r2SCAN meta-GGA predicts that rubidium molybdenyl iodate (Pna2_1) has a nearest neighbours (Mo–O) of 1.72 Å, a nearest neighbours (I–O) of 1.82 Å and a nearest neighbours (Rb–O) of 2.92 Å. r2SCAN meta-GGA predicts that Sr2NiZn3 (Pmm2) has a nearest neighbours (Ni–Zn) of 2.40 Å, a nearest neighbours (Zn–Zn) of 2.55 Å, a nearest neighbours (Sr–Zn) of 3.21 Å and a nearest neighbours (Sr–Ni) of 3.23 Å.